- rhombohedral Rb3MoO4F (space group R3m), temperature: 200: Boltzmann equation in PET-MAD, on a structure that the potential relaxed and DFT didn't share of the lattice thermal conductivity that is tunnelling between modes at 200 K by the Boltzmann equation in a learned potential 20 %, share of the heat-carrying phonons' scattering that is by four-phonon collisions at 200 K by the Boltzmann equation in a learned potential 26 %, free path beyond which half of the heat is carried at 200 K by the Boltzmann equation in a learned potential 5.9 nm